AlAgF6 (R-3, #148) by DFT (r2SCAN) → cell volume V (hexagonal axes) 281.3 Å³, number of atoms in the cell 24
K4Ru2OCl10 (I4/mmm, #139) by r2SCAN+rVV10 → volume of the unit cell 837.1 Å³, number of atoms in the cell 34, volume per atom 24.62 Å³
Ca2Mn3O8 (C2/m, #12) by DFT-PBE → cell volume (Z = 2) 310.2 Å³, volume per atom 11.93 Å³
La2NTeF (C2/m, #12) by DFT (r2SCAN) → volume of the unit cell 470.1 Å³, number of formula units Z 4
La2ZnO4 (P-3m1, #164) by DFT (r2SCAN) → volume of the conventional unit cell (Z = 1) 126.4 Å³
V2Ir (I4/mmm, #139) by DFT (LDA) → cell volume (6 atoms) 77.57 Å³, volume per atom 12.93 Å³
Nb5Si3 (I4/mcm, #140) by HSE06+D3 → volume of the unit cell (32 atoms) 488.0 Å³
Dy2O3 (Ia-3, #206) by vdW-DF2 → cell volume (Z = 16) 1278 Å³